We ran PBEsol, harmonic, at constant volume on Au4Hf [I4/m] (element: Au) and found that its harmonic C_v(298 K) from PBEsol is 122.0 J/(mol K).

We ran PBEsol, harmonic, at constant volume on Cs3GaTe3 [P6_3/m] and found that its harmonic C_v(298 K) from PBEsol is 171.5 J/(mol K).

We ran PBEsol, harmonic, at constant volume on Hg3Te2I2 [C2] and found that its harmonic C_v(298 K) from PBEsol is 172.2 J/(mol K).

When AuScSi [F-43m] (element: Au) is calculated with PBEsol, harmonic, at constant volume, the harmonic C_v(298 K) from PBEsol is 68.4 J/(mol K).

When Tm3Lu3AuBi2 [P-62m] is calculated with PBEsol, harmonic, at constant volume, the harmonic C_v(298 K) from PBEsol is 221.4 J/(mol K).

When CaHfO3 [R3c] is calculated with PBEsol, harmonic, at constant volume, the harmonic C_v(298 K) from PBEsol is 100.0 J/(mol K).

When MgAl2S4 [Pc] is calculated with PBEsol, harmonic, at constant volume, the harmonic C_v(298 K) from PBEsol is 148.4 J/(mol K).

We ran PBEsol, harmonic, at constant volume on BaI8Ra3 [Pm-3m] and found that its harmonic C_v(298 K) from PBEsol is 296 J/(mol K).

When Au2Ta [P6/mmm] (element: Au) is calculated with PBEsol, harmonic, at constant volume, the harmonic C_v(298 K) from PBEsol is 72.6 J/(mol K).

We ran PBEsol, harmonic, at constant volume on LiCo2Ge [Fm-3m] and found that its harmonic C_v(298 K) from PBEsol is 84.4 J/(mol K).

We ran PBEsol, harmonic, at constant volume on Ag2HgSnS4 [I-4] and found that its harmonic C_v(298 K) from PBEsol is 186.4 J/(mol K).